Crystal	Space group	Case	Theory	Result
Pd3CoSe4	P4_2/m	double counting: fixed, bands: pbesol, kelvin: 600	PBEsol+DMFT at 600 K with a fixed double counting, paramagnetic	gap in the paramagnetic DMFT spectral function 0.0 eV; maximum persistent local magnetic moment along one axis in the paramagnetic state (DMFT) 1.23 Bohr magnetons; largest unscreened (instantaneous) local moment along one axis within DMFT 1.57 Bohr magnetons
V2TiGe	P4_2/mmc	double counting: fixed, bands: pbesol, kelvin: 600	PBEsol+DMFT at 600 K with a fixed double counting, paramagnetic	gap in the paramagnetic DMFT spectral function 0.0 eV; m*/m_DFT from DMFT 1.41; Sommerfeld constant per formula unit calculated within DMFT 26.0 mJ/(mol K²); maximum persistent local magnetic moment along one axis in the paramagnetic state (DMFT) 0.52 Bohr magnetons; largest unscreened (instantaneous) local moment along one axis within DMFT 1.97 Bohr magnetons